First-principles data

KBrF6 [R-3]
functional: vdW-DF-C09
unit cell volume (hexagonal axes): 341.7 Å³
number of formula units Z: 3

La3HF2Cl6 [Cm]
functional: HSE06+D3(BJ)
cell volume V: 543.0 Å³
number of atoms in the cell: 24

Mo [Im-3m]
functional: HSE06
unit-cell volume (2 atoms): 30.82 Å³

Ga3In2As5 [C2]
functional: PET-MAD-S 1.6 (machine-learned potential)
volume of the unit cell: 499.0 Å³
number of formula units Z: 2